formula, space group, case, method, result
H2ILiSe, Pmma, -, r2SCAN+rVV10, average net Bader charge per Li atom 0.91 e; average net Bader charge per H atom -0.03 e; average net Bader charge per Se atom -0.05 e; average net Bader charge per I atom -0.80 e
Ag3Ca2O6Ta, C2/m, -, r²SCAN, modulus of rigidity 31.5 GPa; Young modulus 85.9 GPa; ν 0.36; D_calc 6.16 g cm⁻³; bulk modulus 98.2 GPa; universal anisotropy factor AU 5.8
Cu3AlGa2O6, C2/m, -, MS-PBEl, volume 10.8 Å³/atom
(100) Ga2GeMgN4 surface, I-42m, 6.9 Å film, r2SCAN+SOC, CBM depth below vacuum 5.84 eV